1. In₄SnSe₄ (space group Pa3̄): r2SCAN+rVV10 net moment 0.0 μB/atom
2. AgMg2GaTe4 (space group I-42m), electrons: HSE06 with spin–orbit coupling Seebeck coefficient at 300 K (doping 1e+18 per cm³) -301 μV/K, Seebeck coefficient at 300 K (doping 1e+19 per cm³) -160 μV/K, Seebeck coefficient at 300 K (doping 1e+20 per cm³) -76 μV/K, Seebeck coefficient at 300 K (doping 1e+21 per cm³) -32 μV/K
3. YV₂Pd₉ (space group P4/mmm): DFT (r2SCAN) energy of formation -0.5 eV/atom
4. IrGe (space group F4̄3m): hybrid DFT (HSE06) density of states within about 0.2 eV of the Fermi level 0.330 states/eV per atom, mean Fermi velocity 9.445 10⁵ m/s, shear modulus (Hill average) 12.74 GPa, Young's modulus (Hill average) 37.10 GPa, energy relative to the Pnma structure 611.9 meV/atom, Poisson's ratio (Hill average) 0.456
5. Hf₂Ti₂O (space group P3̄m1): WC (remark: doubtful: it includes the strain energy of another functional's geometry) energy of formation -1.0 eV/atom
6. Cs5Ac2F12 (space group C2/m): DFT (r2SCAN) field gradient Vzz (Ac) 18.5 ×10²¹ V/m², field gradient's asymmetry (Ac) 0.68
7. Sc₃HfN₄ (space group Cmmm): the Boltzmann equation for a metal (on r2SCAN's electron-phonon coupling, with PBEsol's spin-orbit correction) mean free path of electrons at 300 K in r2SCAN, with any correction for spin-orbit coupling 17.1 nm, phonon-limited resistivity at 300 K in r2SCAN, with any correction for spin-orbit coupling 10.18 μΩ cm, resistivity at 300 K of a square wire 8 nm wide in r2SCAN, with any correction for spin-orbit coupling 24.9 μΩ cm, Drude lifetime of the electrons at 300 K in r2SCAN, with any correction for spin-orbit coupling 18.0 fs, ratio of the highest to the lowest resistivity by direction in r2SCAN, with any correction for spin-orbit coupling 1.03, phonon-limited resistivity at 300 K along the best direction in r2SCAN, with any correction for spin-orbit coupling 10.08 μΩ cm
8. Ba3Mg4La (space group P4/mmm), (110) surface, 11.7 Å film: DFT (r2SCAN) theoretical band gap 0.0 eV
9. RhPtBi₂ (space group P3̄m1): DFT (r2SCAN) mean Bader charge (Rh) -0.44 e, mean Bader charge (Pt) -0.75 e, mean Bader charge (Bi) 0.59 e
10. YFeRuB₂ (space group I4̄m2): DFT (r2SCAN) resistivity times mean free path along worst axis 17.0 ×10⁻¹⁶ Ω m², spin polarisation of current 21 %
11. ordered HoGe₀.₅Si₀.₅ (space group Amm2): DFT (r2SCAN) density 8.26 g/cm³, energy above competing phases 8 meV/atom, states at Fermi level 0.43 per eV per atom
12. BaSi₄O₉ (space group P321), temperature: 300: hybrid DFT (HSE06) share of the heat-carrying phonons' scattering that is by four-phonon collisions at 300 K by the Boltzmann equation in HSE06 6.5 %, free path beyond which half of the heat is carried at 300 K by the Boltzmann equation in HSE06 16.8 nm